Calculated properties

We ran r2SCAN on CrB-type manganese monoboride and found that its stabilisation energy of non-collinear magnetic order with respect to the lowest-energy collinear order is 11.3 meV per magnetic atom, its non-collinear energy gain ΔE at fixed cell and atomic positions is 8.6 meV per magnetic atom, its noncoplanar energy gain ΔE vs. the lowest collinear or coplanar spin arrangement is 0.0 meV per magnetic atom, its E(trial's own order) − E(lowest order found, collinear or not) is 11.3 meV per magnetic atom and its energy of the FM state above the lowest magnetic order (collinear or noncollinear) is 11 meV per magnetic atom.